{"formula": "CuAu-I ordered GaInAs₂", "sg": "P-4m2", "case": "Zn substitutional on Ga paired with a Ga vacancy, ordered alloy structure", "xc": "HSE06", "remark": "Zn_Ga–v_Ga(-2) is lower with its parts further apart; the host may rearrange around Zn_Ga–v_Ga(-2); Zn_Ga–v_Ga can rearrange into a lower defect; shallow levels aren't counted", "lowest stable net charge [e]": -2}
{"formula": "Ge₅TeSe₄", "sg": "C2/m", "case": "positive charge carriers (holes)", "xc": "HSE06 with spin–orbit coupling", "peak relaxation-time-normalized power factor at 300 K with S at least 100 μV K⁻¹ in absolute value [×10¹⁰ W/(m K² s)]": 4.4, "peak relaxation-time-normalized power factor at 600 K with S at least 100 μV K⁻¹ in absolute value [×10¹⁰ W/(m K² s)]": 29}
{"formula": "MoPdSi", "sg": "Pnma", "xc": "HSE03", "computed band gap [eV]": 0.0}
{"formula": "CoLaSi₃", "sg": "I4mm", "xc": "r2SCAN", "remark": "metallic, and in good metals electrons carry most of the heat", "electron thermal conductivity ke at 300 K (WF law) [W/(m·K)]": 26, "B/G ratio": 1.59, "speed of longitudinal sound waves [km s⁻¹]": 6.28, "transverse elastic wave velocity vt [km s⁻¹]": 3.67, "Debye-averaged speed of sound [km s⁻¹]": 4.07, "Debye temperature θD [K]": 474, "amorphous limit of the lattice thermal conductivity [W/(m·K)]": 1.2}
{"formula": "TmEr₂Na₃Te₆", "sg": "C2/m", "xc": "HSE06", "remark": "4f levels left out", "computed band gap [eV]": 1.8}
{"formula": "Sn₄ZnIr₃Ba₂", "sg": "P-4m2", "xc": "r2SCAN", "σ_abs/V for a small spherical nanoparticle in water at λ = 400–700 nm [μm²/μm³]": 27, "σ_abs/V for a small spherical nanoparticle in water at λ = 700–1350 nm [μm²/μm³]": 6.3}
{"formula": "PdTi₂N", "sg": "R3m", "xc": "r2SCAN", "per-atom electron population of the occupied Ti(3d) states": 2.7, "occupied Ti 3d band centre relative to EF [eV]": -2.56, "per-atom electron population of the occupied Pd(4d) states": 9.2, "occupied Pd 4d band centre relative to EF [eV]": -3.39, "per-atom electron population of the occupied N(2p) states": 4.1, "occupied N 2p band centre relative to EF [eV]": -5.64}
{"formula": "Ti₃Zn₂O₈", "sg": "P4₃32", "case": "Al substitutional on Zn", "xc": "r²SCAN with HSE06 band edges", "remark": "further charges may be stable", "ZPL energy for hole capture by the 0 charge state [eV]": 4.02, "dFC (hole capture, initial charge state 0) [eV]": 0.78, "⟨ħω⟩ (h⁺ capture, initial q = 0) [meV]": 77, "lower limit on the Huang–Rhys factor for hole capture by a center of charge 0": 10.1, "classical barrier ΔEb for non-radiative hole capture in the 0 charge state [eV]": 3.39, "PL peak position for radiative hole capture by the 0 charge state [eV]": 3.25}
{"formula": "AgPd₃La₂Ge₄", "sg": "P-4m2", "xc": "r2SCAN", "free-carrier plasma energy without interband screening [eV]": 4.80, "minimum principal-axis bare plasma energy ħω_p,min [eV]": 3.79, "lowest plasmon energy [eV]": 12.75, "plasmonic quality factor −ε1/ε2 at 633 nm": 0.18, "solar energy absorption of an opaque layer [%]": 42, "daylight transmittance of a 10 nm film [%]": 34}
{"formula": "AlZn₂Mg₂", "sg": "P4/mbm", "xc": "r2SCAN", "real part of the dielectric function at 633 nm": -26, "imaginary part of the dielectric constant at a wavelength of 633 nm": 15}
{"formula": "Rh₆MgAs₄", "sg": "P-6m2", "xc": "r2SCAN", "ρλ product along the least favorable axis [×10⁻¹⁶ Ω m²]": 23.4}
{"formula": "PdTe/SiGe (001) interface", "xc": "r2SCAN", "specific interfacial energy [J m-2]": 0.53}
{"formula": "(110) strontium pyrotantalate surface", "sg": "Cmcm", "case": "top layer half a layer of O, then Ta, 2 O, Ta, 2 O and Sr, from the bulk band edges", "xc": "r2SCAN", "surface ionization potential [eV]": 6.1}
{"formula": "GaIrNiMn", "sg": "I-4m2", "xc": "r2SCAN", "heat of formation [eV/atom]": -0.5}
{"formula": "lithium zinc iodide", "sg": "Pnma", "xc": "r²SCAN+rVV10", "rms vibrational amplitude of lithium along a single axis at T = 298 K [Å]": 0.217, "rms vibrational amplitude of zinc along a single axis at T = 298 K [Å]": 0.151, "rms vibrational amplitude of iodine along a single axis at T = 298 K [Å]": 0.147}
{"formula": "Nb₂TaTi₆", "sg": "Ibam", "xc": "r2SCAN", "DOS at EF with SOC [per eV per atom]": 0.98, "E_coh with spin-orbit coupling [eV/atom]": 5.28}
{"formula": "C₁₀H₈CuN₂O₆V₂", "sg": "P-1", "xc": "r²SCAN+rVV10", "C45 [GPa]": 7.1, "C46 [GPa]": 2.1, "C56 [GPa]": 0.4}
{"formula": "Zn₂Sr₃Ge₃", "sg": "Cmcm", "xc": "r2SCAN", "Vzz(Zn) [×10²¹ V/m²]": -1.95, "asymmetry parameter of the electric field gradient at Zn": 0.27, "Zn quadrupolar coupling constant CQ (absolute value) [MHz]": 5.75, "highest-frequency Zn NQR line [MHz]": 1.70}
{"formula": "(100) PdErP surface", "sg": "Pnma", "case": "top layer Er, then Pd", "xc": "r2SCAN", "perpendicular relaxation of the outermost erbium atoms away from the slab's central plane [Å]": -0.20}
{"formula": "AgCo₂Sc₄", "sg": "R-3m", "xc": "r2SCAN", "average QTAIM charge of Sc [e]": 1.37, "average QTAIM charge of Co [e]": -2.02, "average QTAIM charge of Ag [e]": -1.44}
{"formula": "Zn₂Pd₉Y", "sg": "P4/mmm", "xc": "r2SCAN", "L*": 79, "redness (a*)": -2, "b* value": -6, "colour coordinate C* (CIELAB)": 6}
{"formula": "InTi₄C₂Se", "sg": "P-6m2", "xc": "r²SCAN+SOC", "computed band gap [eV]": 0.0}
{"formula": "Au₆Ag₃Mn", "sg": "P-1", "xc": "r2SCAN", "density of electronic states at εF [per eV per atom]": 0.28}
{"formula": "BiAgNa₂", "sg": "Cmcm", "xc": "r2SCAN", "volumetric mass density [g/cm³]": 5.493, "average nearest-neighbor distance [Å]": 3.011, "a-axis length [Å]": 9.388, "b-axis lattice constant [Å]": 8.057, "lattice constant c [Å]": 5.801, "mean Bi-site bond distance (CN = 2) [Å]": 2.799}